First-principles data

Ta5WN3 in Cm by DFT-r2SCAN -> unit cell volume (Z = 2) 236.7 Å³, volume per atom 13.15 Å³
CaSn2Se5 in Cmcm by r2SCAN+rVV10 -> conventional cell volume 811.8 Å³, number of formula units Z 4, volume per atom 25.37 Å³
Lu3Y2Pt2In in I-42m by DFT-r2SCAN -> unit-cell volume 797.1 Å³, number of atoms in the cell 32
HoIr2 in Fd-3m by DFT-HSE06 -> conventional cell volume 420.0 Å³, number of atoms in the cell 24, volume per atom 17.50 Å³